| Formula | Symmetry | Functional | Result |
|---|---|---|---|
| BaNiS2O8 | R-3, #148 | SevenNet-0 (machine-learned potential) | unit cell volume (hexagonal axes) 472.6 Å³; number of formula units Z 3 |
| C10H8Cl2CuI2N2 | P-1, #2 | r2SCAN+D3(BJ) | unit cell volume (Z = 1) 334.8 Å³ |
| Tl2Zn3S4 | C222, #21 | HSE06 hybrid DFT | unit cell volume (18 atoms) 421.6 Å³; volume per atom 23.42 Å³ |
| Zr5Sn3Te | P6_3/mcm, #193 | r2SCAN meta-GGA | unit cell volume 406.1 Å³; number of formula units Z 2 |
| KNiF2Cl2 | P4/mmm, #123 | DFT (PBEsol) | unit cell volume 108.7 Å³; number of atoms in the cell 6 |
| SrZr(BO3)2 | R-3, #148 | DFT (PBE) | unit cell volume (hexagonal axes) 377.1 Å³; number of formula units Z 3 |
| V3Cr3C | Fd-3m, #227 | r2SCAN meta-GGA | unit cell volume (112 atoms) 1281 Å³ |
| TiNb2Mo6 | P-1, #2 | r2SCAN meta-GGA | unit cell volume 144.9 Å³; number of formula units Z 1 |